Calculations on monoclinic Ag3Br2F6Pb [C2/m, No. 12] with r2SCAN meta-GGA yield a formation energy relative to the convex hull of 24 meV per atom, an E_coh of 2.98 eV/atom, a DOS at EF of 0.38 per eV per atom, a γ_band of 10.7 mJ/(mol K²), a ρ of 6.02 g/cm³ and a DFT+SOC formation energy of -1.344 eV/atom.
With r2SCAN meta-GGA, we obtain for hexagonal intermetallic Ti2Pd2InGa [P-6m2, No. 187] a formation energy relative to the convex hull of 39 meV per atom, an E_coh of 4.36 eV/atom, a DOS at EF of 0.56 per eV per atom, a γ_band of 7.92 mJ/(mol K²) and a ρ of 8.34 g/cm³.
Calculations on tetragonal terbium iron silicide Tb2Fe3Si5 [P4/mnc, No. 128] with r2SCAN meta-GGA yield a formation energy relative to the convex hull of 6 meV per atom, a DOS at EF of 0.27 per eV per atom, a γ_band of 6.3 mJ/(mol K²), a ρ of 7.09 g/cm³ and a net moment of the non-4f electrons of 0.00 μB per formula unit.
Calculations on orthorhombic intermetallic MnFe2 [Cmcm, No. 63] with r2SCAN meta-GGA yield a formation energy relative to the convex hull of 98 meV per atom, an E_coh of 4.09 eV/atom, a DOS at EF of 0.30 per eV per atom, a γ_band of 2.10 mJ/(mol K²) and a ρ of 7.20 g/cm³.
Calculations on tetragonal intermetallic MnAu4 [I4/m, No. 87] with r2SCAN meta-GGA yield a formation energy relative to the convex hull of 0.0 meV per atom, an E_coh of 3.58 eV/atom, a DOS at EF of 0.29 per eV per atom, a γ_band of 3.35 mJ/(mol K²), a ρ of 16.42 g/cm³ and a DFT+SOC formation energy of -0.208 eV/atom. In experiments on MnAu4 (I4/m), the density is 16.7 g/cm³ (ordered tetragonal).
With r2SCAN meta-GGA, we obtain for tetragonal intermetallic Zr4CoCu [P4/mmm, No. 123] a formation energy relative to the convex hull of 13 meV per atom, an E_coh of 5.39 eV/atom, a DOS at EF of 0.61 per eV per atom, a γ_band of 8.58 mJ/(mol K²) and a ρ of 7.09 g/cm³.
With r2SCAN meta-GGA, we obtain for Ba2Ni3As4 [Fmmm] a formation energy relative to the convex hull of 77 meV per atom, an E_coh of 3.99 eV/atom, a DOS at EF of 0.50 per eV per atom, a γ_band of 10.71 mJ/(mol K²) and a ρ of 6.07 g/cm³.
With r2SCAN meta-GGA, we obtain for Sc3Ru4Si [P4/mmm] a formation energy relative to the convex hull of 52 meV per atom, an E_coh of 5.84 eV/atom, a DOS at EF of 0.61 per eV per atom, a γ_band of 11.44 mJ/(mol K²) and a ρ of 7.73 g/cm³.
With r2SCAN meta-GGA, we obtain for ErCoSi2 [Cmcm] a formation energy relative to the convex hull of 2 meV per atom, a DOS at EF of 0.43 per eV per atom, a γ_band of 4.08 mJ/(mol K²) and a ρ of 7.45 g/cm³.
Calculations on tetragonal intermetallic FePt5Bi [P4/mmm, No. 123] with r2SCAN meta-GGA yield a formation energy relative to the convex hull of 63 meV per atom, an E_coh of 5.25 eV/atom, a DOS at EF of 0.48 per eV per atom, a γ_band of 7.84 mJ/(mol K²), a ρ of 16.91 g/cm³ and a DFT+SOC formation energy of -0.140 eV/atom.
Calculations on RbK3(O2)3 [R-3c] with r2SCAN meta-GGA yield a formation energy relative to the convex hull of 41 meV per atom, an E_coh of 3.03 eV/atom, a DOS at EF of 0.91 per eV per atom, a γ_band of 21.4 mJ/(mol K²) and a ρ of 2.50 g/cm³.
With r2SCAN meta-GGA, we obtain for tetragonal intermetallic Zr5Al11 [P4mm, No. 99] a formation energy relative to the convex hull of 81 meV per atom, an E_coh of 4.75 eV/atom, a DOS at EF of 0.32 per eV per atom, a γ_band of 12.0 mJ/(mol K²) and a ρ of 4.41 g/cm³.